| crystal | space group | case | theory | remark | result |
|---|---|---|---|---|---|
| dolomite CaMg(CO3)2 | R-3 | F on O's site, in the growth that favours it most | r²SCAN with HSE06 band edges | - | formation energy with Fermi level at valence band top (charge +1) -1.14 eV; formation energy with Fermi level at valence band top (charge 0) 2.71 eV; formation energy with Fermi level at valence band top (charge -1) 7.04 eV |
| monoclinic As2Se3 | P21/c | Se_As, site 4e at 0.37 0.2 0.76, in the growth that favours it most | r²SCAN+rVV10 with HSE06 band edges | - | formation energy with Fermi level at valence band top (charge +1) 0.04 eV; formation energy with Fermi level at valence band top (charge 0) 0.85 eV; formation energy with Fermi level at valence band top (charge -1) 1.80 eV |
| 2H delafossite CuYO2 | - | O_i, in the growth that favours it most | r²SCAN with HSE06 band edges | further charges may be stable | formation energy with Fermi level at valence band top (charge 0) 0.50 eV; formation energy with Fermi level at valence band top (charge -1) 2.26 eV; formation energy with Fermi level at valence band top (charge -2) 4.71 eV |
| ordered Sn0.5Ge0.5O2 | Cmmm | H_i, in the growth that favours it most | r²SCAN with HSE06 band edges | - | formation energy with Fermi level at valence band top (charge +1) -1.83 eV; formation energy with Fermi level at valence band top (charge 0) 1.12 eV |
| tetragonal zircon VBiO4 | I41/amd | H_i, in the growth that favours it most | r²SCAN with HSE06 band edges | further charges may be stable | formation energy with Fermi level at valence band top (charge +1) -1.71 eV; formation energy with Fermi level at valence band top (charge 0) 1.05 eV; formation energy with Fermi level at valence band top (charge -1) 5.23 eV |
| SnBeCu2Se4 | I-4 | v_Be, in the growth that favours it most | r²SCAN with HSE06 band edges | further charges may be stable | formation energy with Fermi level at valence band top (charge 0) 1.65 eV; formation energy with Fermi level at valence band top (charge -1) 1.73 eV; formation energy with Fermi level at valence band top (charge -2) 2.14 eV |
| ZrMg6O8 | Fm-3m | Mg_i, in the growth that favours it most | r²SCAN with HSE06 band edges | further charges may be stable; The perfect crystal gains by a distortion that a defect or a carrier set off in another calculation, so it is probably unstable at 0 K, and these numbers are for the undistorted form | formation energy with Fermi level at valence band top (charge +2) -9.95 eV; formation energy with Fermi level at valence band top (charge +1) -5.20 eV |
| C12H12Br2CdN2O2 | P-1 | C vacancy, site 2i at 0.41 0.83 0.52, in equilibrium with the phases into which the crystal would decompose | r²SCAN+rVV10 with HSE06 band edges | further charges may be stable | formation energy with Fermi level at valence band top (charge 0) 0.89 eV; formation energy with Fermi level at valence band top (charge -1) 4.56 eV |
| Sn2Ca5As6 | Pbam | Sn_As, site 4g at 0.13 0.8 0, in the growth that favours it most | r²SCAN+rVV10 with HSE06 band edges | - | formation energy with Fermi level at valence band top (charge 0) 1.19 eV; formation energy with Fermi level at valence band top (charge -1) 1.20 eV |
| t-ZrO2 | - | Sr_Zr, in the growth that favours it most | r²SCAN with HSE06 band edges | further charges may be stable | formation energy with Fermi level at valence band top (charge -2) 6.94 eV |
| chalcopyrite ZnSiAs2 | I-42d | As on Si's site, in the growth that favours it most | r²SCAN with HSE06 band edges | - | formation energy with Fermi level at valence band top (charge +1) 0.08 eV; formation energy with Fermi level at valence band top (charge 0) 1.08 eV; formation energy with Fermi level at valence band top (charge -1) 2.51 eV |
| Zn3Mo2O9 | P21/m | O vacancy, site 2e at 0.34 0.25 0.74, in the growth that favours it most | r²SCAN with HSE06 band edges | further charges may be stable | formation energy with Fermi level at valence band top (charge +2) -2.73 eV; formation energy with Fermi level at valence band top (charge +1) -0.11 eV; formation energy with Fermi level at valence band top (charge 0) 2.46 eV; formation energy with Fermi level at valence band top (charge -1) 6.32 eV |
| Mg3SrSiN4 | I41/a | Al_Si, in the growth that favours it most | r²SCAN with HSE06 band edges | further charges may be stable | formation energy with Fermi level at valence band top (charge +1) 1.83 eV; formation energy with Fermi level at valence band top (charge 0) 1.24 eV; formation energy with Fermi level at valence band top (charge -1) 1.84 eV |
| Ca2Ge3O8 | C2/m | La_Ca, in the growth that favours it most | r²SCAN with HSE06 band edges | - | formation energy with Fermi level at valence band top (charge +1) -2.73 eV; formation energy with Fermi level at valence band top (charge -1) 6.70 eV |
| ScAlO3 perovskite | Pnma | Al vacancy, in the growth that favours it most | r²SCAN with HSE06 band edges | - | formation energy with Fermi level at valence band top (charge +3) 4.51 eV; formation energy with Fermi level at valence band top (charge +1) 5.18 eV; formation energy with Fermi level at valence band top (charge -1) 7.95 eV; formation energy with Fermi level at valence band top (charge -2) 8.67 eV; formation energy with Fermi level at valence band top (charge -3) 10.29 eV |
| Ga4TiO8 | C2/m | interstitial H, in the growth that favours it most | r²SCAN with HSE06 band edges | further charges may be stable | formation energy with Fermi level at valence band top (charge +1) -2.55 eV; formation energy with Fermi level at valence band top (charge 0) 0.95 eV; formation energy with Fermi level at valence band top (charge -1) 5.41 eV |